Computed values

SnPbO2 (space group #8) by rev-vdW-DF2 => cell volume (16 atoms) 297.8 Å³, volume per atom 18.61 Å³
Tb3Co4P4 (space group #47) by DFT-PBE => cell volume 170.2 Å³, number of atoms in the cell 11
Sr3P2 (space group #12) by DFT-HSE06 => cell volume 977.7 Å³, number of formula units Z 6, volume per atom 32.59 Å³
BaRu2Ge2 (space group #70) by DFT-r2SCAN => cell volume (Z = 8) 864.0 Å³
Pt3Ni4 (space group C2/m) by PET-OMat-S (machine-learned potential) => cell volume 182.0 Å³, number of atoms in the cell 14
Ti6OF (space group #163) by DFT-r2SCAN => cell volume (Z = 2) 221.8 Å³
Zr2CoPtCu2Sn2 (space group #115) by DFT-r2SCAN => cell volume 132.0 Å³, number of atoms in the cell 8
Li4VO4F (space group Cc) by DFT-r2SCAN => cell volume (40 atoms) 414.4 Å³
Mo3Ni3SiP2 (space group #189) by DFT-r2SCAN => cell volume (9 atoms) 110.2 Å³
LaNi2Sn2 (space group I4/mmm) by MACE-MPA-0 (machine-learned potential) => cell volume (Z = 2) 212.7 Å³
CdGe2I2Br4 (space group #164) by r2SCAN+D4 => cell volume (Z = 1) 285.0 Å³, volume per atom 31.67 Å³
Mg2BeP2 (space group #156) by DFT-r2SCAN => cell volume (5 atoms) 89.10 Å³
TaGe9 (space group #63) by DFT-r2SCAN => cell volume (Z = 16) 3467 Å³
WCoNi6 (space group #123) by HSEsol => cell volume (8 atoms) 87.51 Å³, volume per atom 10.94 Å³
Sc3BN (space group #166) by DFT-r2SCAN => cell volume (hexagonal axes) 905.4 Å³, number of formula units Z 12, volume per atom 15.09 Å³
W2TaC3 (space group #187) by SevenNet-0 (machine-learned potential) => cell volume 65.86 Å³, number of formula units Z 1, volume per atom 10.98 Å³
cubic perovskite CsCaF3 (space group Pm-3m) by PBE+D4 => cell volume (Z = 1) 96.14 Å³, volume per atom 19.23 Å³
Zn2B2SiO7 (space group #113) by SevenNet-0 (machine-learned potential) => cell volume 224.6 Å³, number of formula units Z 2
MgGdAg (space group #189) by DFT-PBEsol (remark: not the ground state) => cell volume (Z = 3) 209.1 Å³
Th2Te5 (space group #139) by r2SCAN+rVV10 => cell volume 445.2 Å³, number of formula units Z 2
PtPd2Mg (space group #123) by WC => cell volume 60.12 Å³, number of atoms in the cell 4
Hf3Si2S (space group #59) by DFT-r2SCAN => cell volume 203.9 Å³, number of formula units Z 2, volume per atom 16.99 Å³
Cu6P2Se (space group #139) by DFT-r2SCAN => cell volume 258.5 Å³, number of atoms in the cell 18, volume per atom 14.36 Å³
RbLiSe (space group #129) by PET-MAD-S 1.6 (machine-learned potential) => cell volume (6 atoms) 159.4 Å³